Within revTPSS, ordered Hf₀.₂₅Zr₀.₇₅N (Pm3̄m, cubic) is found to have a unit cell volume (8 atoms) of 95.15 Å³ and a volume per atom of 11.89 Å³.
Ba₄Na₄Se₃SF₄ (I4mm, tetragonal) was studied in r²SCAN, where its unit cell volume equals 760.9 Å³ and its number of atoms in the cell equals 32.
B2 TiRu was studied in PBE, where its unit cell volume equals 29.24 Å³, its number of formula units Z equals 1 and its volume per atom equals 14.62 Å³.
HgAl2Te4 (P-42m) was studied in r²SCAN, where its unit cell volume equals 229.9 Å³ and its number of atoms in the cell equals 7.
Within PET-OMat-S (machine-learned potential), Ta₃Tl intermetallic (P4/mmm, tetragonal) is found to have a cell volume (Z = 1) of 77.28 Å³.
Al₂GeSiO₇ (Cm, monoclinic) was studied in rigid-ion Morse (force field), where its unit cell volume equals 226.4 Å³ and its number of atoms in the cell equals 22.
Within r²SCAN, the zinc manganese nitride Zn₃Mn₄N₈ (P3m1, trigonal) is found to have a volume of the conventional unit cell of 155.5 Å³, a number of atoms in the cell of 15 and a volume per atom of 10.37 Å³.
Sr₄SeSTe₂ (Pmm2, orthorhombic) was studied in r²SCAN, where its unit-cell volume equals 268.0 Å³ and its number of atoms in the cell equals 8.